{"compound": "SbAsSe3", "space_group": "Pnma, orthorhombic", "method": "an optimally tuned hybrid (PBE-based)", "tuned fraction of short-range exact exchange [%]": 18.9, "spread of the WF selected for tuning [Å²]": 4.26}
{"compound": "AgCuZnGeTe4", "space_group": "I-4, tetragonal", "method": "an optimally tuned hybrid (PBE-based)", "tuned fraction of short-range exact exchange [%]": 30.1, "spread of the WF selected for tuning [Å²]": 3.20}
{"compound": "Ti2SnO6", "space_group": "P42/mnm, tetragonal", "method": "an optimally tuned hybrid (PBE-based)", "tuned fraction of short-range exact exchange [%]": 22.1, "spread of the WF selected for tuning [Å²]": 1.09}
{"compound": "ordered ZnSn0.5Si0.5P2", "space_group": "I-4, tetragonal", "method": "an optimally tuned hybrid (PBE-based)", "tuned fraction of short-range exact exchange [%]": 22.8, "spread of the WF selected for tuning [Å²]": 3.05}